Computed values

Compound, Space group, System, Functional, Remark, Result
HfTa2N4, Cmcm, -, r2SCAN meta-GGA, -, hafnium 5d occupation number per atom 2.0; band center ε_5d − EF of occupied Hf states -5.52 eV; tantalum 5d occupation number per atom 2.9; band center ε_5d − EF of occupied Ta states -5.30 eV; nitrogen 2p occupation number per atom 4.2; band center ε_2p − EF of occupied N states -5.42 eV
As3Se2, #166, -, r2SCAN meta-GGA, -, superconducting Tc (mu* = 0.10) 1.2 K; superconducting Tc (mu* = 0.16) 0.37 K
RbCuICl6, C2, -, r2SCAN+rVV10, -, minimum copper–chlorine bond distance d_min 2.21 Å; minimum iodine–chlorine bond distance d_min 2.42 Å; minimum rubidium–chlorine bond distance d_min 3.23 Å
MgIr2Al3, P4/mmm, -, SCAN, -, calculated bandgap energy 0.00 eV
Ca3Mg7Pt4 intermetallic, #12, (40-3) face, r2SCAN meta-GGA, -, E_surf 0.95 J/m^2
Zn2SnSiAs4, #121, -, r2SCAN meta-GGA, -, 1D u_rms(Zn) at 0 K 0.047 Å; 1D u_rms(Sn) at 0 K 0.038 Å; 1D u_rms(Si) at 0 K 0.049 Å; 1D u_rms(As) at 0 K 0.041 Å
type-IV clathrate Si, P6/mmm, -, r2SCAN meta-GGA, -, silicon 3p occupation number per atom 2.8; occupied Si 3p band center relative to the valence band maximum -2.89 eV
potassium iron oxide K3FeO2, #92, -, r2SCAN meta-GGA, -, energy above hull (E_hull) 36 meV per atom; energy of cohesion 3.39 eV atom⁻¹; density 2.56 g cm⁻³
BaAu2SnSe3S, #1, electron transport, r2SCAN with spin–orbit coupling, "The undoped crystal's own electrons and holes change the coefficient by 10 μV/K or more up to 10¹⁸ per cm³ at 900 K, and the second set's often at heavier doping and lower temperature too. Those values hang on the gap, and on giving electrons and holes the same relaxation time. r2SCAN usually makes a gap too narrow. HSE06 gives these bands a gap of 1.29 eV", Seebeck coefficient at 300 K and a carrier concentration of 1e+18 cm⁻³ -409 uV/K; Seebeck coefficient at 300 K and a carrier concentration of 1e+19 cm⁻³ -225 uV/K; Seebeck coefficient at 300 K and a carrier concentration of 1e+20 cm⁻³ -98 uV/K; Seebeck coefficient at 300 K and a carrier concentration of 1e+21 cm⁻³ -55 uV/K
barium cadmium bismuth phosphide Ba2CdBiP, #11, -, r2SCAN+rVV10, -, mean Bader effective charge QB of Ba 1.33 e; mean Bader effective charge QB of Cd 0.08 e; mean Bader effective charge QB of Bi -1.19 e; mean Bader effective charge QB of P -1.55 e
platinum scandium indium telluride Pt2ScInTe5, #140, -, r2SCAN+rVV10, -, formation energy from the elements -0.44 eV atom⁻¹
pseudowollastonite-type strontium germanate, #15, at 300 K, r2SCAN meta-GGA, -, 3rd-order/2nd-order force ratio in percent for thermal displacements with classical statistics 16; four-phonon scattering as a percentage of all scattering of heat-carrying phonons 8; 100 × κC/(κP + κC) 18